Simulation summary

Compound  Symmetry  Theory  Effective e<sub>33</sub> along the optimum direction [C/m²]  Largest longitudinal piezoelectric modulus d [pC/N]  Highest piezoelectric d constant for shear deformation [pC/N]  Magnitude of the piezoelectric charge constant under hydrostatic pressure [pC/N]  Effective g<sub>33</sub> along the optimum direction [mV m/N]  Largest squared thickness coupling factor [%]
B<sub>2</sub>CS  No. 122  DFT (r2SCAN)  0.99  2.0  3.5  0.0  24.5  2.2
Ge<sub>3</sub>As<sub>4</sub>  No. 215  DFT (r2SCAN)  0.42  4.9  8.5  0.0  30.5  1.0
Mg2ScTaO6  R3  DFT (r2SCAN)  0.82  4.9  10.5  0.3  29.8  1.4
Mg<sub>2</sub>GaPN<sub>4</sub>  No. 31  DFT (r2SCAN)  1.23  5.4  7.7  0.1  60.0  5.5